First-principles data

triclinic Cs3RbPd2Te2Se2 (space group #1); PET-OMAD-S+D3(BJ) (machine-learned potential); cell volume: 313.0 Å³; number of formula units Z: 1; volume per atom: 31.30 Å³
Cd2ScBiO6 (space group R3); DFT-PBEsol; unit-cell volume (hexagonal axes): 386.4 Å³; number of formula units Z: 3
Sr3Zr2SnO9 (space group P4/mmm); DFT-PBE; volume of the unit cell (Z = 1): 215.2 Å³
cubic Si7C (space group #215); GFN1-xTB (tight binding); unit cell volume (Z = 1): 151.1 Å³
tetragonal LiZn2InTe4 (space group #121); hybrid DFT (HSE06); volume of the conventional unit cell: 493.3 Å³; number of formula units Z: 2
hexagonal Sc3Ir2In3 (space group #189); DFT (r2SCAN); unit cell volume: 158.2 Å³; number of atoms in the cell: 8
cubic Cs2RbBiF6 (space group #225); hybrid DFT (HSE06); volume of the unit cell (40 atoms): 969.3 Å³
cubic PuMn2 (space group #227); DFT-PBEsol; volume of the conventional unit cell (Z = 8): 308.9 Å³
orthorhombic RuPtNi4Si6 (space group #25); SevenNet-l3i5 (machine-learned potential) (remark: doubtful: it relaxed to a cell whose proportions differ from the given one's by over 8%); unit-cell volume (12 atoms): 146.1 Å³
tetragonal AgAuAlGaSe4 (space group #82); PET-OMAD-S (machine-learned potential); volume of the conventional unit cell (16 atoms): 385.6 Å³
Ca2N2H (space group C2/c); DFT-PBEsol; unit-cell volume: 288.4 Å³; number of atoms in the cell: 20
tetragonal PuSb (space group #123); hybrid DFT (HSE06) (remark: doubtful: it relaxed to a cell whose proportions differ from the given one's by over 8%); unit cell volume: 55.37 Å³; number of atoms in the cell: 2
tetragonal GaAl4P4As (space group #82); hybrid DFT (HSE06); unit cell volume: 417.8 Å³; number of formula units Z: 2; volume per atom: 20.89 Å³
hexagonal SrPd5 (space group #191); DFT-PBEsol; unit cell volume: 108.4 Å³; number of atoms in the cell: 6
orthorhombic LiRu7N (space group #44); DFT (r2SCAN); unit cell volume: 451.4 Å³; number of formula units Z: 4; volume per atom: 12.54 Å³
tetragonal Sr2RhPd3As4 (space group #115); DFT (r2SCAN); volume of the unit cell: 197.3 Å³; number of formula units Z: 1